compound & space group & method & result \\
\hline
CoZnO$_{2}$ & I-42d & r2SCAN+U & largest altermagnetic band splitting 0.08 eV; mean altermagnetic band splitting 0.012 eV; energy gain of the most stable altermagnetic configuration over the lowest non-altermagnetic one 7.7 meV per magnetic atom \\
tetragonal MnLiO$_{2}$ & I4$_{1}$/amd & r2SCAN+U & largest altermagnetic band splitting 0.31 eV; mean altermagnetic band splitting 0.076 eV \\